DFT results

| formula | symmetry | theory | result |
|---|---|---|---|
| NaBiSe2 (sodium bismuth selenide) | R-3m | r²SCAN | unit-cell volume (hexagonal axes, 12 atoms) 322.8 Å³ |
| CsTl4ClF4 | P-1 | r2SCAN+rVV10 | unit-cell volume 254.4 Å³; number of atoms in the cell 10 |